First-principles data

At the r2SCAN meta-GGA level, Li2AlIrO4 (P2/m) shows a frequency of the lowest Γ-point optical mode (negative values denote imaginary frequencies) of 130.9 cm⁻¹, an orientationally averaged electronic relative permittivity ε_r,∞ of 4.147 and a zero-frequency electronic refractive index (directional average) of 2.037. According to r2SCAN+rVV10, NaPSe₄ (Ama2) has a density-of-states mass m_d* for holes of 1.6 m_0, a valence-band effective DOS at 300 K of 5.1e+19 cm^-3 and an energy separation ΔE to the next valence band of 0.00 eV.